First-principles data

| crystal | space group | case | functional | remark | result |
|---|---|---|---|---|---|
| Sc2Pd3In2 | R-3m | - | DFT (r2SCAN) | - | mean Bader basin volume (Sc) 11.2 Å³; mean Bader basin volume (Pd) 22.5 Å³; mean Bader basin volume (In) 22.1 Å³ |
| Zr3TiO | Pm-3m | - | LDA+SOC | - | density of states within about 0.2 eV of the Fermi level 0.880 states/eV per atom |
| Hf2Co3Ni | R-3m | j: 1.4, double counting: fixed, bands: r2scan, kelvin: 600 | r²SCAN+DMFT at 600 K with J = 1.4 eV and a fixed double counting | - | resistivity's change with a tenth of the assumed scattering rate 68 % |
| C8H9N3O2Se2 | P-1 | - | HSE06+D3(BJ) | doubtful | mean electron mass 6.36 electron masses |
| Sr3Zn3Ge2 | Cmcm | - | DFT (r2SCAN) | - | resistivity times mean free path along worst axis 81.4 ×10⁻¹⁶ Ω m² |
| W2OsN (001) | P4/nmm | - | DFT (r2SCAN) | - | work function 3.6 eV |
| HgHfS2 | P3m1 | - | r²SCAN+rVV10 | - | nearest neighbours (Hf–S) 2.53 Å; nearest neighbours (Hg–S) 3.29 Å |
| Pd3Pb2P | P4_132 | spin-orbit: if heavy | the Boltzmann equation for a metal (on r²SCAN's electron-phonon coupling, with PBEsol's spin-orbit correction) | - | phonon-limited resistivity at 300 K in r2SCAN, with any correction for spin-orbit coupling 148.49 μΩ cm; phonon-limited resistivity at 300 K along the best direction in r2SCAN, with any correction for spin-orbit coupling 148.49 μΩ cm; ratio of the highest to the lowest resistivity by direction in r2SCAN, with any correction for spin-orbit coupling 1.00; mean free path of electrons at 300 K in r2SCAN, with any correction for spin-orbit coupling 2.5 nm; Drude lifetime of the electrons at 300 K in r2SCAN, with any correction for spin-orbit coupling 6.8 fs; resistivity at 300 K of a square wire 8 nm wide in r2SCAN, with any correction for spin-orbit coupling 185.6 μΩ cm |
| CoNi4Zn2Si8 | C2/m | spin polarization neglected | DFT (r2SCAN) | - | volume 13 Å³ per atom |
| 1T-TiS2 | P-3m1 | interstitial Ti | r²SCAN+rVV10 with HSE06 band edges | further charges may be stable; Its formation energy is below zero at every Fermi level, so either the crystal takes up this defect in bulk, or a competing phase that would limit it isn't listed | transition level above valence band (+4/+3) 0.59 eV; transition level below conduction band (+4/+3) 0.04 eV; transition level above valence band (+3/+2) 0.60 eV; transition level below conduction band (+3/+2) 0.02 eV; transition level above valence band (+2/+1) 0.61 eV; transition level below conduction band (+2/+1) 0.01 eV |
| YTa3N6 | P2_1/m | substitutional tungsten impurity at the yttrium site (W_Y) | a hydrogen-like model (on r²SCAN's band mass) | a hydrogen-like estimate | defect's donor level by HSE06, below the conduction-band bottom 0.00 eV; defect's deepest level by HSE06, from the nearer band edge 0.01 eV |
| CoNi2Ga3 | P4/mmm | - | DFT-PBEsol | - | density of states within about 0.2 eV of the Fermi level 0.554 states/eV per atom; shear modulus (Hill average) 52.66 GPa; Young's modulus (Hill average) 144.2 GPa; elastic constant C11 219.1 GPa; elastic constant C12 163.8 GPa; elastic constant C13 173.8 GPa |